First-principles data

Within PBEsol, Cs3TeO3F3 (space group R3) (remark: without LO-TO splitting) is found to have a highest zone-center phonon frequency of 748 cm⁻¹. BiCu2LaO2Se2 (space group P4mm) (ε_biax = +1.5% in the (100) plane) was studied in HSE06 (remark: without LO-TO splitting), where its highest zone-center phonon frequency equals 437 cm⁻¹. B2NP (space group P-4m2) was studied in PBEsol (remark: without LO-TO splitting), where its highest zone-center phonon frequency equals 910 cm⁻¹. Within PBEsol, BiMg2Ba4AsSb2 (space group Pm) (remark: without LO-TO splitting) is found to have a highest zone-center phonon frequency of 261 cm⁻¹. Within PBEsol, SnCu3 (space group P63/mmc) (shear strain of +2.25% between the [1-100] and [11-20] directions) (remark: without LO-TO splitting) is found to have a highest zone-center phonon frequency of 229 cm⁻¹. Within r2SCAN, AlGaAg2O4 (space group I-4) (remark: without LO-TO splitting) is found to have a highest zone-center phonon frequency of 786 cm⁻¹. Within PET-OMat-S (machine-learned potential), GaRh2Li (space group Fm-3m) (at the lattice parameters of LiRh2Al) (remark: without LO-TO splitting) is found to have a highest zone-center phonon frequency of 435 cm⁻¹. Au2PtBa3Sb3 (space group R32) was studied in r2SCAN (remark: without LO-TO splitting), where its highest zone-center phonon frequency equals 172 cm⁻¹. Within r2SCAN+D3(BJ), BiMgCaI (space group R-3m) (remark: without LO-TO splitting) is found to have a highest zone-center phonon frequency of 251 cm⁻¹. Within PBEsol, LuHfN (space group P-6m2) (remark: without LO-TO splitting) is found to have a highest zone-center phonon frequency of 557 cm⁻¹. Within r2SCAN, AlGa3Sb4 (space group Cm) (remark: without LO-TO splitting) is found to have a highest zone-center phonon frequency of 329 cm⁻¹. Within r2SCAN, Sn3SiGe4 (space group Amm2) (biaxially strained by +1% in the (100) plane, cell otherwise fixed) (remark: without LO-TO splitting) is found to have a highest zone-center phonon frequency of 335 cm⁻¹.